Calculated properties

Q: What does PBEsol+DMFT give for TaMoRu3Rh3 intermetallic (space group P-6m2, #187)?
A: The electronic specific heat coefficient Cel/T is 16.032 mJ/(mol K²).

Task: estimate the r2SCAN meta-GGA result for TiPd4Au3 intermetallic (space group I4/mmm, #139).
Answer: energy above the ground-state hull 15 meV atom⁻¹, E_coh 4.29 eV atom⁻¹, Fermi-level density of states 0.52 per eV per atom, bare Sommerfeld coefficient 9.84 mJ/(mol K²), density 13.95 g/cm³ and formation energy with SOC -0.380 eV atom⁻¹